Simulation summary

triclinic Ac2FeNpO8 in P-1 was studied in r²SCAN+U, where its magnetization equals 0.19 T.
La2Pa2Te7 in Imm2 was studied in r²SCAN+rVV10, where its magnetization equals 0.064 T and its P(E_F) equals 62 %.
Within r2SCAN, tetragonal V5MoAl2 in P-4m2 is found to have a magnetization of 0.29 T and a P(E_F) of -35 %.
Within r2SCAN, Fe3Co5 in I4mm is found to have a magnetization of 2.32 T and a P(E_F) of -62 %.
cubic NbRhIrZn in F-43m was studied in r2SCAN, where its magnetization equals 0.14 T and its P(E_F) equals -1 %.
cubic V6AlSb in Pm-3 was studied in r2SCAN, where its magnetization equals 0.18 T and its P(E_F) equals -61 %.
Within r²SCAN+U, rhombohedral FeCr(PO4)2 in R3 is found to have a magnetization of 0.055 T.
Within r2SCAN, La5ZnSn3 in P63/mcm is found to have a magnetization of 0.10 T and a P(E_F) of 51 %.